| Crystal | Symmetry | Method | Remark | Magnetic moment per formula unit [μB] |
|---|---|---|---|---|
| FeTaAs2 | Pnma | r2SCAN+rVV10 | - | 2.26 |
| CaSeO4 | Pbcn | r²SCAN | - | 0.00 |
| Al4Au3Rh3Fe2 | I4/mmm | BEEF-vdW | another spin order may be lower | 6.30 |
| Ta2Ge | I4/mcm | r²SCAN | - | 0.00 |
| AlTi2B2 | P-6m2 | r²SCAN | - | 0.00 |
| B2 TlTb | - | r2SCAN+rVV10 | 4f moments left out | 0.00 |
| H2V2O5 | C2/m | LDA | - | 1.99 |
| Ti4SiAs3 | P-6m2 | r²SCAN | - | 0.00 |
| Ta7O13N3 | R3m | HSE | - | 0.00 |
| CeCu2SiGe | I4mm | GGA-PBEsol | - | 0.23 |
| Ni2PtMn | I-4m2 | GGA-PBEsol | not the ground state | 3.12 |
| FeMg30CaO32 | P4/mmm | r2SCAN+U | the magnetic order is undecided | 4.00 |
| Ni4PtFeMn2 | Pmm2 | r²SCAN | another spin order may be lower | 13.15 |
| Ti6O7N3 | Cm | r²SCAN | - | 0.00 |
| iron platinum | Pmma | r²SCAN | - | 3.63 |
| V3Ba2O9 | P21 | BEEF-vdW | other calculations of this phase find no net moment | 1.00 |
| In2Sr6NaO6 | I4/mmm | r²SCAN | - | 0.00 |
| Fe2CaO6 | P-31m | r2SCAN+U | - | 0.00 |
| niobium oxytribromide | Imm2 | r2SCAN+D4 | - | 0.00 |
| AuPd3La3PbO10 | Pm | r²SCAN | - | 0.00 |
| Pt3Mo | Pm-3m | rSCAN | - | 2.11 |
| PbTaO4 | P63/mmc | r2SCAN+rVV10 | - | 0.00 |
| Cd2Mn3O8 | C2/m | HSE | not the ground state | 9.00 |
| VSn3S3Se5 | P3m1 | rev-vdW-DF2 | another spin order may be lower | 1.59 |